formula  space group  functional  result
BaPtZn2P  I4mm, #107  DFT-r2SCAN  electrons per atom (filled shells, Ba 5p) 6.0; band centre from the Fermi level (filled shells, Ba 5p) -13.30 eV; electrons per atom (filled shells, Pt 5d) 9.3; band centre from the Fermi level (filled shells, Pt 5d) -3.14 eV; electrons per atom (filled shells, Zn 3d) 10; band centre from the Fermi level (filled shells, Zn 3d) -7.31 eV
Na2CaUSe4  P2/m  r²SCAN+rVV10  electrons per atom (filled shells, U 6d) 2.4; electrons per atom (filled shells, U 5f) 2.9; band centre from the valence band top (filled shells, U 5f) -0.90 eV; electrons per atom (filled shells, Se 4p) 4.9; band centre from the valence band top (filled shells, Se 4p) -2.48 eV
Li6MnFe(CO3)2(PO4)2  Pm, #6  r²SCAN+U  electrons per atom (filled shells, P 3p) 1.1; band centre from the valence band top (filled shells, P 3p) -6.78 eV; electrons per atom (filled shells, O 2p) 5.0; band centre from the valence band top (filled shells, O 2p) -4.48 eV
Ca3Ag8Zn  R3m  DFT-r2SCAN  electrons per atom (filled shells, Ag 4d) 9.9; band centre from the Fermi level (filled shells, Ag 4d) -5.06 eV; electrons per atom (filled shells, Zn 3d) 10; band centre from the Fermi level (filled shells, Zn 3d) -7.32 eV